{"formula": "Ag3TeS3Br", "sg": "R3m, #160", "xc": "r2SCAN+rVV10", "energy separation between the two highest valence bands [eV]": 0.32}